* hexagonal Be2Sc (P6/mmm, no. 191): DFT (r2SCAN) unit-cell volume (3 atoms) 41.40 Å³
* ScHf3N4 (Pm-3m): PBEsol+SOC cell volume V 90.01 Å³, number of atoms in the cell 8, volume per atom 11.25 Å³
* Sb2InP3 (P-6m2): MACE-MPA-0 (machine-learned potential) unit cell volume (6 atoms) 165.6 Å³
* orthorhombic BaO3Sr2 (Immm, no. 71): MACE-MPA-0 (machine-learned potential) cell volume V (12 atoms) 242.1 Å³